At the DFT-r2SCAN level, TiCr2Ni9 (space group #123) shows a mean atoms-in-molecules (AIM) basin volume for Ti of 8.7 Å^3, a mean atoms-in-molecules (AIM) basin volume for Cr of 9.8 Å^3 and a mean atoms-in-molecules (AIM) basin volume for Ni of 11.7 Å^3.
According to r2SCAN+D4, LiSrCuF6 (space group P312) (+2.25% uniaxial strain along [1-100], other dimensions held) has a largest local spin magnetic moment μ_spin of 1.237 Bohr magnetons, a strain energy of 1.958 meV atom⁻¹ and a longitudinal stress in uniaxial tension (+) or compression (−) of 2.106 GPa.
According to DFT-r2SCAN, La8FeSn2 (space group C2/m) has a magnetization of 0.048 T and a spin polarization ratio at the Fermi level of -19 %.
At the DFT-HSE06 level, In2Al2SbAs3 (space group P-4m2) (+0.75% uniaxial strain along [001]) shows a theoretical VBM–CBM gap of 1.0 eV.
At the DFT-HSE06 level, a chemically disordered alloy of YTa0.75Nb0.25O4 (space group #15) shows a theoretical VBM–CBM gap of 5.4 eV.
According to DFT-r2SCAN, Hf2ZrNi (space group P4/mmm) has a mean atoms-in-molecules (AIM) basin volume for Hf of 19.1 Å^3, a mean atoms-in-molecules (AIM) basin volume for Zr of 19.6 Å^3 and a mean atoms-in-molecules (AIM) basin volume for Ni of 18.4 Å^3.
At the DFT-r2SCAN level, the 193Ir Mössbauer spectrum of Y3RhIr2Zn3 (space group P-62m) shows a δ(Ir) relative to metallic Ir of 2.10 mm/s.
According to DFT-r2SCAN, Li on Ga's site next to interstitial H in beta-Ga2O3 (space group C2/m) has a pairing energy for Li_{Ga}^0 + H_{i}^+ -> (Li_{Ga}–H_{i})^+ (energy cost of separating the pair) of 0.88 eV, a pairing energy for Li_{Ga}^- + H_{i}^+ -> (Li_{Ga}–H_{i})^0 (energy cost of separating the pair) of 1.16 eV and a pairing energy for Li_{Ga}^2- + H_{i}^+ -> (Li_{Ga}–H_{i})^- (energy cost of separating the pair) of 1.40 eV.
At the r2SCAN+rVV10 level, LaAmCl6 (space group #174) shows a NV (300 K) of 1.6e+20 cm⁻³, a splitting between the top valence band and the next same-spin band of 0.07 eV and an absolute energy difference between the majority- and minority-spin VBMs of 0.84 eV.
At the DFT-r2SCAN level, CuPS (space group #62) shows a ⟨q_Bader⟩(Cu) of 0.49 e, a ⟨q_Bader⟩(P) of 0.26 e and a ⟨q_Bader⟩(S) of -0.75 e.
According to r2SCAN+rVV10, tetragonal Ir3Si(001) on top of cubic Y2Ti2O7(100) (remark: this method failed a lab check: work of separation) has a separation work of 1.28 J/m2.
At the DFT-r2SCAN level, TaV2N (space group #12) shows a minimum vanadium–nitrogen bond distance d_min of 1.95 Å and a minimum tantalum–nitrogen bond distance d_min of 2.20 Å.
At the DFT-r2SCAN level, SnSbF6 (space group #225) shows a R at λ = 450 nm of 5 %, a R at λ = 550 nm of 6 %, a R at λ = 633 nm of 1 % and a R at λ = 650 nm of 0.0 %.
According to r2SCAN+rVV10, TcCCl7 (space group #2) has a mean atomic volume of 24 A^3/atom.
According to DFT-r2SCAN, BaTaF7 (space group Pa-3) has an rms vibrational amplitude of barium along a single axis at T = 298 K of 0.103 Å, an rms vibrational amplitude of tantalum along a single axis at T = 298 K of 0.084 Å and an rms vibrational amplitude of fluorine along a single axis at T = 298 K of 0.124 Å.
At the r2SCAN+SOC level, SmAgPb (space group #186) (remark: The undoped crystal's own electrons and holes change the coefficient by 10 μV/K or more up to 10²⁰ per cm³ at 300 K, up to 10²⁰ at 600 K and up to 10²¹ at 900 K, and the second set's often at heavier doping and lower temperature too. Those values, of which some even have their sign reversed, hang on the overlap, and on giving electrons and holes the same relaxation time. r2SCAN can close a real gap. In the DFT code and without spin-orbit coupling, HSE06 gives these bands no gap) shows an intrinsic S at 300 K of -19 μV K⁻¹, an intrinsic S at 600 K of -29 μV K⁻¹ and an intrinsic S at 900 K of -32 μV K⁻¹.